Formula; Space group; Theory; Remark; Bulk modulus divided by modulus of rigidity; Speed of longitudinal sound waves [km/s]; vt [km/s]; vm [km/s]; θD [K]; Minimum lattice thermal conductivity κ_min [W/(m K)]
La5Fe2Bi intermetallic; Fmmm; r²SCAN; metallic, and in good metals electrons carry most of the heat; 2.04; 3.08; 1.67; 1.87; 178; 0.37
Mg3Ni2Zn intermetallic; Fd-3m; r²SCAN; metallic, and in good metals electrons carry most of the heat; 2.01; 5.46; 2.99; 3.33; 398; 1.0
CsPd2Cl5; Pnma; r²SCAN+rVV10; -; 3.45; 2.43; 1.11; 1.25; 125; 0.29
Ca3Zn2In intermetallic; P4/mmm; r²SCAN; metallic, and in good metals electrons carry most of the heat; 1.50; 4.23; 2.51; 2.78; 280; 0.59
ScTiV2O6; R3; r²SCAN+U; -; 2.54; 8.25; 4.19; 4.70; 635; 1.9
tribarium tungstate; P1; r²SCAN; -; 2.54; 4.53; 2.30; 2.58; 303; 0.79
CaAg4ZnIn2 intermetallic; R-3m; r²SCAN; metallic, and in good metals electrons carry most of the heat; 4.73; 3.04; 1.23; 1.40; 152; 0.41
barium rhodium fluoride (BaRh2F12); P-1; r²SCAN+rVV10; -; 1.72; 3.29; 1.88; 2.09; 262; 0.70